Simulation summary

formula & space group & system & functional & remark & result \\
\hline
orthorhombic Zn$_2$BaSi$_2$O$_7$ & Cmcm, #63 & (001)-oriented surface, top layer half a plane of Zn, then 2 O, from the bulk band edges & hybrid DFT (HSE06) & - & surface electron affinity 1.97 eV \\
YAl3C3 & P63/mmc & (0001) surface, ending in half a plane of Y over C, from the bulk band edges & DFT (r2SCAN) & - & surface electron affinity 1.89 eV \\
rhombohedral TiMgN$_2$ & R$\bar{3}$m, #166 & (10$\bar{1}$10)-oriented surface, top layer N, then MgTi, from the bulk band edges & hybrid DFT (HSE06) & - & surface electron affinity 3.39 eV \\
monoclinic ordered MgSnAs$_{0.5}$P$_{1.5}$ & C2, #5 & (11$\bar{1}$)-oriented surface, top layer MgSnP$_2$, then MgSnAsP, from the bulk band edges & r²SCAN+rVV10 & - & surface electron affinity 4.04 eV \\
Na2Pr4O2Cl9 & P21/m & (001) surface, ending in Cl over 2 Na, from the bulk band edges & DFT (r2SCAN) & 4f levels left out & surface electron affinity 1.57 eV \\
HoOH & F-43m & (110) surface, 9.2 Å film & DFT (PBEsol) & - & surface electron affinity 3.48 eV \\
Ba2InAlSe5 & Cmc21 & (100) surface, ending in Ba2InAlSe5 over Ba2InAlSe5, from the bulk band edges & hybrid DFT (HSE06) & - & surface electron affinity 3.22 eV \\
AgZnVO4 & - & (100) film, about 8 Å thick, with Se for the outermost O & DFT-LDA & - & electron affinity 4.41 eV \\
monoclinic TiGaLaO$_5$ & C2/c, #15 & (11$\bar{2}$)-oriented surface, top layer O, then O and O, from the bulk band edges & DFT (r2SCAN) & - & surface electron affinity 3.19 eV \\
EuBi2O4I & P4/mmm & (001) surface, ending in half a plane of I over Bi, from the bulk band edges & DFT (r2SCAN) & - & surface electron affinity 6.26 eV \\
triclinic C$_{18}$H$_{32}$MnN$_2$O$_8$P$_2$ & P$\bar{1}$, #2 & (010)-oriented surface, top layer H, then H, CH (out of CH$_2$O), 2 H (out of C$_2$H$_3$), H, C$_2$H (out of C$_2$H$_3$), CO, HO (out of CH$_2$O), H, P and 2 H, from the bulk band edges & hybrid DFT (HSE06) & - & surface electron affinity 2.78 eV \\
cubic ordered Cd$_{0.75}$Zn$_{0.25}$S & P$\bar{4}$3m, #215 & (110)-oriented surface, top layer CdZnS$_2$, then S, from the bulk band edges & DFT (r2SCAN) & - & surface electron affinity 4.62 eV \\